Zn2Li3SbO6 (C2/m, monoclinic)
functional: r2SCAN
C46: -26.7 GPa

Au4Mg2Y3 (Amm2, orthorhombic)
functional: r2SCAN
small-sphere absorption in water over the 400–700 nm range: 26 μm²/μm³
small-sphere absorption in water over the 700–1350 nm range: 6.1 μm²/μm³

SrV3O7 (Pmmn)
functional: r2SCAN+DMFT at 600 K
minimum of the magnetic-ion character at the VBM and at the CBM (DMFT, 0 if gapless or if the gap is set by a wide band): 85 %

defect chalcopyrite Ga2CdTe4
functional: r2SCAN
NLO coefficient d_powder: 80.5 pm/V
max. d_SHG (all polarizations parallel): 110 pm/V
Miller coefficient: 0.177 pm/V

TiCuNaSe3 (P21/m, monoclinic)
functional: r2SCAN
hull distance: 0.0 meV/atom
energy of cohesion: 3.96 eV atom⁻¹
ρ: 4.91 g/cm³

NpCdBa2O6 (P21/c, monoclinic)
functional: r2SCAN+U
formation energy: -2.88 eV atom⁻¹

NiGdSi2 (Cmcm, orthorhombic)
functional: r2SCAN
C44: 94.9 GPa
C55: 71.7 GPa
C66: 84.9 GPa

PdTa2Se6 (C2/m, monoclinic)
functional: rev-vdW-DF2
formation energy: -0.68 eV atom⁻¹

ScHfN2 (R-3m)
functional: r2SCAN
N(EF): 0.22 per eV per atom

Fe4CdCu3O12 (Im-3, cubic)
functional: r2SCAN
average iron spin moment with its induced spin polarisation included: 4.36 μB

Al3PSb2 (I-4m2), +1% biaxial strain in the (110) plane, other dimensions held
functional: HSE06
calculated Eg: 1.44 eV

Fe6Y12Sb (Im-3, cubic)
functional: r2SCAN with spin–orbit coupling
magnetization due to electron spin: 0.22 T